DFT results

Ba6Bi2AsN (P21/c)
functional: r2SCAN+rVV10
G: 13.8 GPa
Young's modulus of elasticity: 36.1 GPa
Poisson's ratio ν: 0.31
density ρ: 5.67 g/cm3
bulk modulus (K): 32.2 GPa
A$_{U}$: 0.58

luzonite-type InGa$_{3}$N$_{4}$, substitutional Mg impurity at the In site
functional: r2SCAN with HSE06 band edges
remark: further charges may be stable
acceptor ionization energy (0/−1): 0.46 eV
(0/−1) thermodynamic transition level below the conduction band edge: 1.68 eV

B2 TiRu (Pm$\bar{3}$m)
functional: HSE06
calculated E$_{g}$: 0.00 eV
experiment: band gap = 0 eV (B2, a metal, no gap)

orthorhombic YSi (001)/cubic BeSe (110) interface
functional: r2SCAN+rVV10
shortest nearest-neighbor distance across the interface: 2.32 angstrom
dipole potential step across the interface: -1.34 eV